Crystal, Symmetry, Theory, Plasma frequency [eV], Rms Fermi velocity [×10⁵ m/s], Resistivity times mean free path [×10⁻¹⁶ Ω m²], Lowest plasma frequency [eV], Highest plasma frequency [eV], Resistivity times mean free path along best axis [×10⁻¹⁶ Ω m²]
Sc2Zn17 intermetallic, "R-3m, No. 166", r2SCAN, 4.20, 6.69, 19.5, 4.16, 4.27, 19.4
strontium gold silicide SrAuSi3, "I4mm, No. 107", r2SCAN, 5.05, 8.65, 18.6, 2.49, 5.92, 14.1
La4S2SbTe, "Imma, No. 74", r2SCAN+rVV10, 2.63, 4.02, 31.3, 2.37, 2.96, 24.8
La2ScIn, P4/mmm, r2SCAN, 3.09, 3.41, 18.5, 2.71, 3.26, 17.3
Nb4VMo intermetallic, "P-3m1, No. 164", r2SCAN, 6.30, 5.00, 6.77, 6.20, 6.50, 6.47
SrRh2Ga3 intermetallic, "Cmcm, No. 63", r2SCAN, 3.60, 5.02, 20.4, 3.26, 3.92, 17.6
Ga6Al7 intermetallic, "C2/m, No. 12", r2SCAN, 8.82, 11.7, 7.71, 8.16, 9.28, 7.16
barium aluminum sulfide Ba3AlS5, "I4/mcm, No. 140", r2SCAN+rVV10, 1.12, 1.30, 54.7, 1.11, 1.13, 53.5
Pd3Au2Zn, Cmmm, r2SCAN, 5.73, 8.79, 13.7, 5.65, 5.82, 13.4
HfRhPt6 intermetallic, "P4/mmm, No. 123", r2SCAN, 4.51, 3.78, 10.7, 4.30, 4.61, 10.5
GaAl4, R-3m, r2SCAN, 11.26, 14.5, 5.94, 11.21, 11.37, 5.90
ZrTiMoRh intermetallic, "P4mm, No. 99", r2SCAN, 4.45, 3.82, 10.9, 4.16, 4.59, 10.0